| crystal | symmetry | system | method | remark | electron band mass [m_0] |
|---|---|---|---|---|---|
| Sc2GaF9 | P-3m1, #164 | -1.2% uniaxial strain along [0001] | r²SCAN | doubtful: two programs disagree under PBEsol | 4.37 |
| ordered Cs0.5K1.5NaBi | P3m1, #156 | - | r2SCAN+rVV10 | - | 0.12 |
| C4H6PtS6 | P21/c, #14 | - | r2SCAN+rVV10 | - | 1.70 |
| In2MnZnF6 | Fm-3m, #225 | - | PBEsol+SOC | doubtful | 0.44 |
| NaGeBr3 | R3c, #161 | - | r2SCAN+rVV10 | - | 0.68 |
| Al6Si5 | R-3c, #167 | +2% uniaxial strain along [0001] | MVS | - | 0.48 |
| Cs3NiH5 | P4/mbm, #127 | - | r²SCAN | - | 0.87 |
| Rb3MnCl7 | P4/mbm, #127 | - | r2SCAN+U+rVV10 | - | 3.30 |
| AgHg2I5 | P1, #1 | - | rev-vdW-DF2 | - | 0.29 |
| BaMgAsH | P3m1 | - | r²SCAN | - | 0.42 |
| C6H12ClNO3 | P21, #4 | - | r2SCAN+rVV10 | - | 4.00 |
| C2H8FN4O4P | Cc, #9 | - | r2SCAN+rVV10 | - | 5.10 |
| ordered Al0.75In0.25As0.25Sb0.75 | Cm, #8 | - | GGA-PBEsol | doubtful | 0.15 |
| LaBiO2Te | I4mm | - | r²SCAN | - | 0.21 |
| TbAgCr2O8 | I-4m2, #119 | - | r²SCAN | - | 1.60 |
| CdAl2O4 | R3m, #160 | - | r2SCAN+D3(BJ) | - | 0.37 |
| In4P2AsSb | I-42m | - | r²SCAN | - | 0.03 |
| ordered LiI0.5Br0.5 | P3m1, #156 | - | r2SCAN+rVV10 | - | 0.41 |
| Zr2N2S | P-3m1, #164 | - | r²SCAN | - | 0.44 |
| CaZn7O8 | P3m1, #156 | - | r²SCAN | - | 0.24 |
| Li2SeO4·H2O | P21, #4 | - | r²SCAN | - | 0.73 |
| Rb3VO3Se | P21/m | - | r²SCAN | - | 5.40 |
| Bi2GeO5 | Cmc21, #36 | -3.6% uniaxial strain along [010] | r²SCAN | - | 0.53 |
| YGa5AlN7 | R3m | - | r²SCAN | - | 0.40 |